First-principles data

Formula, Space group, Method, Result
BaMoAsO₆, P312, PBEsol+U, cell volume V 129.9 Å³; number of formula units Z 1
Ti3MoRu3Co, P4mm, PBEsol, cell volume V 110.7 Å³; number of atoms in the cell 8
MoW₃O₁₂, Im3̄m, CHGNet 0.3.0 (machine-learned potential), cell volume V 460.0 Å³; number of formula units Z 2
MgLa₂SiO₆, I4/m, mBEEF, cell volume V (Z = 2) 220.9 Å³; volume per atom 11.04 Å³
MnThN3, Pm-3m, PBEsol, cell volume V (5 atoms) 53.25 Å³
Si2CGe, Pmn21, SevenNet-0 (machine-learned potential), cell volume V 119.1 Å³; number of formula units Z 2
CoC₄N₂H₄Cl₂, Cmmm, rVV10, cell volume V 287.1 Å³; number of formula units Z 2
GeSc₂Te₄, I4̄m2, PBE, cell volume V (Z = 2) 411.5 Å³
InAlPAs, I4₁md, r2SCAN, cell volume V 318.8 Å³; number of formula units Z 4
Li3UO4, I4/mmm, PBEsol, cell volume V (Z = 2) 165.3 Å³
Co₃GaSn₂, P6/mmm, r2SCAN, cell volume V 97.62 Å³; number of formula units Z 1
LaY₂CoNiZnSi₅S, Pmmn, r2SCAN, cell volume V (24 atoms) 417.1 Å³
Hf₂TaPtSi₄, Pmm2, r2SCAN, cell volume V 129.6 Å³; number of formula units Z 1
Pt₄NiCuGa₂, P4/mmm, HSE06, cell volume V 110.7 Å³; number of atoms in the cell 8
GaTaO4, I41/amd, PBEsol, cell volume V (24 atoms) 264.4 Å³
Zr₆ZnSn, P6̄m2, r2SCAN, cell volume V (8 atoms) 172.4 Å³
wurtzite ZnTe, P63mc, PBE+D3(BJ), cell volume V 111.9 Å³; number of atoms in the cell 4
WMoSeSTe₂, P3m1, rev-vdW-DF2, cell volume V 264.0 Å³; number of formula units Z 2
K₄CaZn₃F₁₂, Im3̄m, r2SCAN, cell volume V (40 atoms) 566.4 Å³
CoTi₃Cu₄, P4mm, PBEsol, cell volume V 102.4 Å³; number of formula units Z 1; volume per atom 12.80 Å³
Ti₂PdCu₂, P4/nmm, r2SCAN, cell volume V 141.8 Å³; number of formula units Z 2
YScZrO₅, P31m, r2SCAN, cell volume V (Z = 3) 303.4 Å³; volume per atom 12.64 Å³
LaSO, Cmce, SevenNet-0 (machine-learned potential), cell volume V 471.2 Å³; number of formula units Z 8; volume per atom 19.63 Å³
Pd5Ni, P4/mmm, MACE-MPA-0 (machine-learned potential), cell volume V (6 atoms) 88.52 Å³; volume per atom 14.75 Å³
Ba₃Sc₃Ge₂SbO₁₄, P321, r2SCAN, cell volume V (Z = 1) 359.2 Å³
ScIrCoGa, F4̄3m, vdW-DF3-opt1, cell volume V 223.2 Å³; number of formula units Z 4
ecandrewsite (zinc metatitanate), -, HSE06, cell volume V (hexagonal axes) 309.3 Å³; number of atoms in the cell 30
Cs2OsBr6, I4/mmm, r2SCAN+rVV10, cell volume V 597.2 Å³; number of atoms in the cell 18
Nb₂CoRhB₂, P2₁/m, r2SCAN, cell volume V 139.0 Å³; number of formula units Z 2
Al₈P₇Sb, R3m, PBE, "cell volume V (hexagonal axes, 48 atoms) 1050 Å³; volume per atom 21.87 Å³"
beta-titanium, -, vdW-DF-cx, cell volume V (2 atoms) 33.48 Å³; volume per atom 16.74 Å³
MoSnO₄, P2₁3, PBEsol, cell volume V 384.9 Å³; number of atoms in the cell 24; volume per atom 16.04 Å³